Within DFT (r2SCAN), Na2ScPuO6 (space group R-3) is found to have an energy above hull of 33 meV/atom, a cohesive energy of 5.30 eV/atom, a density of 5.64 g/cm³ and a formation energy with spin-orbit coupling of -2.725 eV/atom.
KCaIrH6 (space group F-43m, cubic) was studied in DFT (r2SCAN), where its energy above hull equals 54 meV/atom, its cohesive energy equals 3.28 eV/atom, its density equals 4.33 g/cm³ and its formation energy with spin-orbit coupling equals -0.601 eV/atom.
Li2NpO4 (space group Pnma) was studied in r2SCAN+U, where its energy above hull equals 0.0 meV/atom and its density equals 6.54 g/cm³.
Within r2SCAN+U, huntite-type GdCr3(BO3)4 is found to have an energy above hull of 9 meV/atom and a density of 4.66 g/cm³.
Within DFT (r2SCAN), AlAsO4 (space group I-4, tetragonal) is found to have an energy above hull of 13 meV/atom, a cohesive energy of 5.13 eV/atom and a density of 2.82 g/cm³. When AlAsO4 (trigonal, P3121) is measured, the density is 3.359 g/cm³.
Within r2SCAN+rVV10, RbCeNiS3 (space group Cmcm) is found to have an energy above hull of 28 meV/atom, a cohesive energy of 4.78 eV/atom and a density of 4.27 g/cm³.
PrPm2N3 (space group P-3m1, trigonal) was studied in DFT (r2SCAN) (remark: 4f levels left out), where its energy above hull equals 3 meV/atom and its density equals 7.71 g/cm³.
KLi2NbSe4 (space group I-42m, tetragonal) was studied in r2SCAN+rVV10, where its energy above hull equals 47 meV/atom, its cohesive energy equals 3.90 eV/atom and its density equals 3.61 g/cm³.
Within r2SCAN+rVV10, PBr3 (space group Pnma, orthorhombic) is found to have an energy above hull of 0.0 meV/atom, a cohesive energy of 2.39 eV/atom and a density of 3.56 g/cm³. Experiment gives it a density of 3.47 g/cm³ (from unit cell).
CuCoAlO4 (space group P4122, tetragonal) was studied in r2SCAN+U, where its energy above hull equals 52 meV/atom and its density equals 5.17 g/cm³.
Within r2SCAN+U, K4NpPu3O12 (space group C2/m, monoclinic) is found to have an energy above hull of 41 meV/atom and a density of 6.99 g/cm³.
Within DFT (r2SCAN), Y6SeO12 (space group R-3, rhombohedral) is found to have an energy above hull of 8 meV/atom, a cohesive energy of 6.47 eV/atom and a density of 5.33 g/cm³.
Within DFT (r2SCAN), NaCa4(BO3)3 (space group Ama2) is found to have an energy above hull of 3 meV/atom, a cohesive energy of 6.16 eV/atom and a density of 3.09 g/cm³. Experiment gives it a density of 3.056 g/cm³ (polycrystal, X-ray density, powder X-ray diffraction).
BePH (space group C2/m, monoclinic) was studied in r2SCAN+rVV10, where its energy above hull equals 67 meV/atom, its cohesive energy equals 3.44 eV/atom and its density equals 1.79 g/cm³.
KCdAcCl6 (space group P-31c, trigonal) was studied in r2SCAN+rVV10, where its energy above hull equals 107 meV/atom, its cohesive energy equals 3.77 eV/atom, its density equals 3.43 g/cm³ and its formation energy with spin-orbit coupling equals -2.217 eV/atom.
Sr8Mg2In (space group Imm2, orthorhombic) was studied in DFT (r2SCAN), where its energy above hull equals 44 meV/atom, its cohesive energy equals 1.95 eV/atom and its density equals 2.94 g/cm³.
ZrAs2O7 (space group C2/c, monoclinic) was studied in DFT (r2SCAN), where its energy above hull equals 0.0 meV/atom, its cohesive energy equals 5.18 eV/atom and its density equals 4.11 g/cm³.
Within r2SCAN+rVV10, CsMgAuSe2 (space group Cmme, orthorhombic) is found to have an energy above hull of 0.0 meV/atom, a cohesive energy of 3.49 eV/atom, a density of 5.83 g/cm³ and a formation energy with spin-orbit coupling of -1.120 eV/atom.
Within r2SCAN+rVV10, C22H10F8 (space group P21/c, monoclinic) is found to have an energy above hull of 317 meV/atom, a cohesive energy of 5.37 eV/atom and a density of 1.79 g/cm³.
Within DFT (r2SCAN), Sr2CeSnO6 (space group P21/c, monoclinic) is found to have an energy above hull of 6 meV/atom, a cohesive energy of 5.75 eV/atom, a density of 6.01 g/cm³ and a formation energy with spin-orbit coupling of -2.960 eV/atom.
MgV5O10 (space group P1, triclinic) was studied in r2SCAN+U, where its energy above hull equals 68 meV/atom and its density equals 4.17 g/cm³.
Within r2SCAN+rVV10, TiP2S8 (space group P-4n2) is found to have an energy above hull of 0.0 meV/atom, a cohesive energy of 3.90 eV/atom and a density of 2.30 g/cm³.
Within r2SCAN+rVV10, K4OBrCl (space group Cmcm, orthorhombic) is found to have an energy above hull of 20 meV/atom, a cohesive energy of 3.06 eV/atom and a density of 2.32 g/cm³.
Within DFT (r2SCAN), NaTbP2S6 (space group P-1, triclinic) (remark: 4f levels left out) is found to have an energy above hull of 0.0 meV/atom and a density of 3.18 g/cm³.
Within r2SCAN+U, La2NiRuO6 (space group P21/c, monoclinic) is found to have an energy above hull of 0.0 meV/atom and a density of 7.19 g/cm³.
K2ZnCr4O14·2H2O (space group P-1, triclinic) was studied in DFT (r2SCAN), where its energy above hull equals 0.0 meV/atom, its cohesive energy equals 4.37 eV/atom and its density equals 2.80 g/cm³.
Tl5LaS4 (space group C2/m, monoclinic) was studied in r2SCAN+rVV10, where its energy above hull equals 17 meV/atom, its cohesive energy equals 3.76 eV/atom, its density equals 7.30 g/cm³ and its formation energy with spin-orbit coupling equals -0.873 eV/atom.
TlCeTeS (space group R3m, rhombohedral) was studied in r2SCAN+rVV10, where its energy above hull equals 61 meV/atom, its cohesive energy equals 4.52 eV/atom, its density equals 6.50 g/cm³ and its formation energy with spin-orbit coupling equals -1.412 eV/atom.
Bi3BO6 (space group Pnma, orthorhombic) was studied in DFT (r2SCAN), where its energy above hull equals 85 meV/atom, its cohesive energy equals 4.57 eV/atom, its density equals 8.21 g/cm³ and its formation energy with spin-orbit coupling equals -1.422 eV/atom.
CsNb6I11 (space group P6322, hexagonal) was studied in r2SCAN+rVV10, where its energy above hull equals 0.0 meV/atom, its cohesive energy equals 3.91 eV/atom, its density equals 5.48 g/cm³ and its formation energy with spin-orbit coupling equals -0.708 eV/atom.
Within DFT (r2SCAN), K2Np3O8(TeO3)2 (space group P-1, triclinic) is found to have an energy above hull of 0.0 meV/atom, a cohesive energy of 5.23 eV/atom, a density of 5.95 g/cm³ and a formation energy with spin-orbit coupling of -2.429 eV/atom.
Na2Ca3PuO6 (space group C2/m) was studied in DFT (r2SCAN), where its energy above hull equals 1 meV/atom, its cohesive energy equals 5.30 eV/atom, its density equals 5.13 g/cm³ and its formation energy with spin-orbit coupling equals -2.921 eV/atom.